DFT results

## Ga2Al3YN6 (space group Pmm2)
PET-OMAD-S (machine-learned potential) results
conventional cell volume: 117.5 Å³
number of formula units Z: 1
volume per atom: 9.788 Å³

## LiNa2Sb3S6 (space group P2/m)
PBE results
cell volume V: 254.5 Å³
number of atoms in the cell: 12

## Al3GaSr2 (space group Pmm2)
r²SCAN results
cell volume: 165.3 Å³
number of formula units Z: 1

## Zr2PbSnO6 (space group Pmm2)
r²SCAN results
unit-cell volume: 145.3 Å³
number of atoms in the cell: 10

## Sr2TiPtO6 (space group I4/m)
r²SCAN results
unit cell volume: 241.8 Å³
number of formula units Z: 2

## YLaLiC3O9F (space group P3m1)
PBEsol results
unit cell volume: 175.6 Å³
number of formula units Z: 1

## ZrSnTe4 (space group Cmmm)
PBEsol results
volume of the unit cell: 402.6 Å³
number of formula units Z: 2
volume per atom: 33.55 Å³

## K2La2V3O10 (space group I4/mmm)
CHGNet 0.3.0 (machine-learned potential) results
unit-cell volume (34 atoms): 453.0 Å³

## Ag4HF3 (space group Pm-3m)
PET-MAD-S 1.6+D3(BJ) (machine-learned potential) results
cell volume V: 112.0 Å³
number of formula units Z: 1
volume per atom: 14.00 Å³

## YTeCl (space group Pmmn)
vdW-DF-cx results
unit cell volume (6 atoms): 194.6 Å³

## Al4InSb5 (space group R3m)
LDA results
unit cell volume (hexagonal axes, 30 atoms): 881.9 Å³

## Cu4Pd (space group I4/m)
r²SCAN results
unit cell volume (Z = 2): 122.0 Å³